Calculated properties

Task: estimate the PBE result for LiAlSe2 (space group I-42d).
Answer: net moment per formula unit 0.00 μB

Task: estimate the PBEsol result for La4Ac2B2N7 (space group C2/m).
Answer: net moment per formula unit 0.00 μB

Task: estimate the r2SCAN+U+rVV10 result for RbFeCl4 (space group Amm2).
Answer: net moment per formula unit 0.00 μB

Task: estimate the r2SCAN+U result for Ag2FeCl4 (space group I-42m) (remark: the magnetic order is undecided).
Answer: net moment per formula unit 4.00 μB